Simulation summary

r2SCAN+rVV10 run on C2H7N3Se2 [P-1] finished: volume of the unit cell (28 atoms) = 290.0 Å³
DFT-r2SCAN run on Ca-La-Cu-Pb compound CaLaCu2Pb2 [#164] finished: volume of the unit cell (Z = 1) = 147.5 Å³
PET-OMat-S (machine-learned potential) run on Al5As2Sb3 [#44] finished: volume of the unit cell = 547.4 Å³, number of formula units Z = 2
r2SCAN+D3(BJ)-ATM run on AgSrAsO4 [#63] finished: volume of the unit cell (28 atoms) = 421.4 Å³, volume per atom = 15.05 Å³
DFT-PBEsol run on Be3Cd3Se5Te [#156] finished: volume of the unit cell (12 atoms) = 277.4 Å³
MACE-MPA-0 (machine-learned potential) run on Hg2PBr [R-3m] finished: volume of the unit cell (hexagonal axes, Z = 3) = 302.4 Å³
r2SCAN+U run on Mn3Li2O2F4 [#115] finished: volume of the unit cell = 128.9 Å³, number of formula units Z = 1
DFT (LDA) run on Sn2PbSi [C2/m] finished: volume of the unit cell (16 atoms) = 480.3 Å³
DFT-PBE run on ZrTi2Cr2N5 [R3m] finished: volume of the unit cell (hexagonal axes, 30 atoms) = 293.1 Å³
DFT-r2SCAN run on YNi2P2 [I4/mmm] finished: volume of the unit cell = 139.2 Å³, number of formula units Z = 2
PET-OMat-S (machine-learned potential) run on SnZnSe2 (tin zinc selenide) [#166] finished: volume of the unit cell (hexagonal axes) = 281.6 Å³, number of formula units Z = 3
r2SCAN-L run on CuGe2P3 [#44] finished: volume of the unit cell (Z = 2) = 231.9 Å³
r2SCAN+D3(BJ) run on Pt2TiS5Se [#156] finished: volume of the unit cell = 174.8 Å³, number of atoms in the cell = 9
RPBE run on AlBr3 [P21/c] (remark: it relaxed far from the starting structure) finished: volume of the unit cell (Z = 4) = 909.1 Å³
PET-OMat-S+D3(BJ) (machine-learned potential) run on Zr3S5Te [#146] finished: volume of the unit cell (hexagonal axes) = 631.1 Å³, number of formula units Z = 3
DFT-r2SCAN run on K3LuBrCl5 [P1] finished: volume of the unit cell = 325.2 Å³, number of formula units Z = 1
MACE-MPA-0 (machine-learned potential) run on fluorite CeO2 finished: volume of the unit cell (12 atoms) = 162.9 Å³
DFT-r2SCAN run on CrTiTe2 [P-3m1] finished: volume of the unit cell = 93.96 Å³, number of formula units Z = 1
MACE-MPA-0 (machine-learned potential) run on Mo-Co compound MoCo2 [#63] finished: volume of the unit cell (12 atoms) = 145.0 Å³
SevenNet-l3i5 (machine-learned potential) run on In2GaAlS6 (indium gallium aluminum sulfide) [#146] finished: volume of the unit cell (hexagonal axes) = 614.8 Å³, number of formula units Z = 3
DFT-HSE06 run on Ca-Co-Pt compound Ca8CoPt [#225] finished: volume of the unit cell (40 atoms) = 1413 Å³
DFT-PBE run on BAl2N3 [#8] finished: volume of the unit cell = 215.8 Å³, number of formula units Z = 4
LAK run on CuAl2-type Mn2B finished: volume of the unit cell = 124.3 Å³, number of atoms in the cell = 12, volume per atom = 10.36 Å³
PBE0 run on hexagonal La2O3 finished: volume of the unit cell = 81.75 Å³, number of formula units Z = 1